PBE+D3(BJ) predicts that Al2AsP (space group R3m) has a unit-cell volume (hexagonal axes) of 257.6 Å³ and a number of formula units Z of 3.

HSE06+D3(BJ) gives YZnSbS (space group R-3m) a cell volume (hexagonal axes, Z = 6) of 560.9 Å³.

r2SCAN+D3(BJ) gives In3AlS6 (space group Cm) a unit cell volume of 448.4 Å³ and a number of formula units Z of 2.

r2SCAN+U predicts that Co2Fe2VO6(PO4) (space group C2) has a unit cell volume (32 atoms) of 369.3 Å³.

SevenNet-0 (machine-learned potential) predicts that NiAl2 (space group P-3m1) has a unit cell volume of 41.42 Å³ and a number of atoms in the cell of 3.

PBE predicts that Li3In (space group Fm-3m) has a unit-cell volume of 293.5 Å³ and a number of formula units Z of 4.

PBEsol predicts that MgO (space group R3m) has a cell volume V (hexagonal axes) of 357.5 Å³ and a number of formula units Z of 15.

r2SCAN+rVV10 gives Mg2Ga2SeS4 (space group P-3m1) a cell volume of 185.3 Å³ and a number of formula units Z of 1.

r2SCAN predicts that NiPd5Cu2 (space group Pbam) has a unit cell volume of 219.0 Å³, a number of atoms in the cell of 16 and a volume per atom of 13.69 Å³.

PBEsol predicts that HfCuZn6 (space group P4/mmm) has a unit cell volume of 114.5 Å³, a number of atoms in the cell of 8 and a volume per atom of 14.32 Å³.

HSE06 predicts that In3GaAl2As5P (space group Cm) has a unit cell volume (Z = 2) of 600.0 Å³.

r2SCAN gives ordered Ga0.25Al0.75P0.25As0.75 (space group P3m1) a unit cell volume (8 atoms) of 177.8 Å³.

r2SCAN predicts that InBiTe2 (space group Cm) has a unit-cell volume (8 atoms) of 284.5 Å³.

r2SCAN+rVV10 predicts that Bi2Zn2Mn3In4Te8 (space group Pmm2) has a unit cell volume of 630.4 Å³ and a number of formula units Z of 1.

HSE06 gives BeCN2 (space group I-42d) a volume of the conventional unit cell of 302.7 Å³, a number of atoms in the cell of 32 and a volume per atom of 9.461 Å³.

r2SCAN predicts that Y16Bi15WO48 (space group R3) has a unit-cell volume (hexagonal axes) of 3715 Å³ and a number of atoms in the cell of 240.

r2SCAN+U predicts that VO2 (space group Pbcn) has a conventional cell volume (Z = 4) of 117.2 Å³.

PBE gives KCrAs2O7 (space group C2) a unit cell volume of 405.0 Å³ and a number of atoms in the cell of 22.

r2SCAN predicts that Cu2ZnGeS4 (space group P1) has a cell volume (16 atoms) of 296.5 Å³ and a volume per atom of 18.53 Å³.

PET-OMat-S (machine-learned potential) predicts that MoAl2 (space group I4/mmm) has a volume of the unit cell (6 atoms) of 92.46 Å³.

r2SCAN+rVV10 predicts that Cu2MgSnS4 (space group I-42m) has a conventional cell volume (16 atoms) of 325.8 Å³.

MACE-MPA-0 (machine-learned potential) predicts that Na2Cu2TeO6 (space group C2/m) has a unit-cell volume (22 atoms) of 288.3 Å³.

r2SCAN predicts that 211 MAX phase V2AlC has a volume of the conventional unit cell (8 atoms) of 94.62 Å³.

r2SCAN predicts that LiAg2VO4 (space group Fdd2) has a volume of the unit cell (Z = 8) of 947.2 Å³ and a volume per atom of 14.80 Å³.